Calculated properties

| Crystal | Space group | Functional | Unit cell volume [Å³] | Number of atoms in the cell |
|---|---|---|---|---|
| tetragonal Ti2Ta2P3N | I4/mmm | LDA | 225.2 | 16 |